{"compound": "digallium tritelluride (Ga2Te3)", "space_group": "I4_1md, tetragonal", "method": "WC", "unit cell volume [Å³]": 689.7, "number of atoms in the cell": 20, "volume per atom [Å³]": 34.49}
{"compound": "half-Heusler HfNiSi", "method": "PBE", "unit cell volume (Z = 4) [Å³]": 193.4, "volume per atom [Å³]": 16.12}